First-principles data

According to r²SCAN, the (11-20) surface plane of rhombohedral Fe$_3$CoGa (R-3m) has a surface energy per unit area of 2.15 J/m².
At the r²SCAN level, the (011) surface plane of cotunnite-type CaF$_2$ shows a surface energy per unit area of 0.66 J/m². As measured, CaF2 (Fm-3m) has a surface energy of 0.45 J/m² (experimental).
According to BEEF-vdW, the (001) surface of Au8Sn (I4/mmm) (8.2 Å film) (remark: doubtful: it includes the strain energy of another functional's geometry) has a surface energy per unit area of 0.72 J/m².
At the PBEsol level, the (110) surface plane of tetragonal Ca$_4$Au$_5$In (P4/mmm) (10.1 Å thick) shows a surface energy per unit area of 0.66 J/m².